Simulation summary

Within r2SCAN+rVV10, monoclinic Cu₂SiS₃ (110) is found to have a specific surface energy of 0.59 J/m².
Within PBEsol, orthorhombic NiLaSi₂ (131) (space group Cmcm, No. 63) (treated as non-magnetic) is found to have a specific surface energy of 1.40 J/m².
Within r²SCAN, rhombohedral FeNaO₂ (11-20) (space group R3, No. 146) is found to have a specific surface energy of 0.88 J/m².
orthorhombic CdTlBr₃ (001) (space group Pnma, No. 62) (outermost layer Br, subsurface Tl) was studied in r2SCAN+rVV10, where its specific surface energy equals 0.24 J/m².
tetragonal Sc₄YMg (110) (space group P4/mmm, No. 123) (film thickness 9.4 Å) was studied in MS1 (remark: doubtful: it includes the strain energy of another functional's geometry), where its specific surface energy equals 1.07 J/m².
Within LDA, orthorhombic GaAuCa₂ (010) (space group Amm2, No. 38) (film thickness 4.1 Å) (remark: doubtful: it includes the strain energy of another functional's geometry) is found to have a specific surface energy of 0.83 J/m².
tetragonal Hf₂CN (110) (space group P4/nmm, No. 129) (film thickness 4.6 Å) was studied in AM05 (remark: doubtful: it includes the strain energy of another functional's geometry), where its specific surface energy equals 1.99 J/m².
Within PBEsol, trigonal NiMnSe₂ (10-10) (space group P-3m1, No. 164) (film thickness 9.4 Å) is found to have a specific surface energy of 0.61 J/m².
Within r2SCAN+rVV10, tetragonal Au₂Ta (001) (space group I4/mmm, No. 139) is found to have a specific surface energy of 1.83 J/m².
cubic SnPdS (110) (space group P2₁3, No. 198) was studied in r²SCAN, where its specific surface energy equals 0.90 J/m².
Within vdW-DF3-opt2, orthorhombic Sn₂HfGeO₈ (100) (space group Cmmm, No. 65) (film thickness 9.9 Å) (remark: doubtful: it includes the strain energy of another functional's geometry) is found to have a specific surface energy of 1.29 J/m².
tetragonal ErB₂C₂ (101) (space group P4/mbm, No. 127) (outermost layer half a layer of Er, subsurface BC) was studied in r²SCAN, where its specific surface energy equals 1.97 J/m².
Within LDA, the (10-2) surface of Mo5Cr11 (space group Pm) (no spin) is found to have a specific surface energy of 3.53 J/m².
tetragonal Pb₄CaSe₅ (130) (space group I4/m, No. 87) was studied in r2SCAN+rVV10, where its specific surface energy equals 0.39 J/m².
The (10-12) surface of CoTiWO6 (space group P-31c) (ending in 2 O over 2 O and TiW) was studied in r2SCAN+U, where its specific surface energy equals 0.67 J/m².
tetragonal SnMg (101) (space group P4/mmm, No. 123) was studied in r²SCAN, where its specific surface energy equals 0.46 J/m².